Computed values

compound  space group  theory  conventional cell volume (Z = 1) [Å³]  volume per atom [Å³]
Ag₃SeO₄F  P-43m, cubic  HSE06  137.5  15.28